Crystal & Space group & Case & Theory & Remark & Result \\
\hline
GaP(110) grown on HfO$_{2}$(010) (Pbca) & - & - & r²SCAN+rVV10 with HSE06 band edges & - & E$_{v}$(GaP) - E$_{v}$(HfO$_{2}$) 3.49 eV; E$_{c}$(GaP) - E$_{c}$(HfO$_{2}$) -0.309 eV \\
β-gallium oxide & - & nearest-neighbor Ca$_{\mathrm{Ga}}$–v$_{\mathrm{Ga}}$ pair & PBE0 & Ca_Ga–v_Ga(+3) can rearrange into a lower defect; the host may rearrange around Ca_Ga–v_Ga(+3); Ca_Ga–v_Ga(0) can rearrange into a lower defect; Ca_Ga–v_Ga can rearrange into a lower defect & charge-state transition level (3+/0) referenced to the VBM 0.88 eV \\
AuInS$_{2}$ & Pna2$_{1}$ & - & DFT-HSE06 & - & absorption edge at α = 10 μm⁻¹ 3.154 eV; reflectance R at λ = 589 nm 21.88 %; index of refraction n for 589 nm light 2.758; k at 589 nm 0.000; index of refraction n for 193 nm light 2.406; k at 193 nm 1.643 \\
MgCd$_{4}$Te$_{5}$ & R3m & Te$_{\mathrm{Cd}}$, Wyckoff site 3a, x = 0, y = 0, z = 0.4 & r²SCAN+rVV10 with HSE06 band edges & further charges may be stable & zero-phonon line for hole capture in charge state -2 1.18 eV; Franck-Condon shift d$_{FC}$ for capture of a hole by a center of charge -2 0.39 eV; mean phonon energy of the q → q + 1 hole-capture transition with q = -2 16 meV; S (Huang–Rhys, lower bound) for h⁺ capture at q = -2 24.7; ΔE$_{b}$ (classical, nonradiative hole capture, q = -2) 0.40 eV; luminescence peak if a centre of charge -2 captures a hole radiatively 0.79 eV \\